According to r2SCAN meta-GGA, the bismuth antimonide Bi$_{3}$Sb (R3m) has a width of the hyperbolic range of photon energy of 0.00 eV, a chroma C* of 1, a lightness L* of 94, a redness a* of 0.00, a yellowness b* of 0.0 and a share of sunlight that a flat surface absorbs of 20 %.

According to r2SCAN meta-GGA, the Ba-Pd-In compound BaPd$_{2}$In$_{3}$ (P6/mmm) has a width of the hyperbolic range of photon energy of 0.00 eV, a chroma C* of 11, a lightness L* of 80, a redness a* of 3, a yellowness b* of 10 and a least plasma energy over polarisations of 5.33 eV.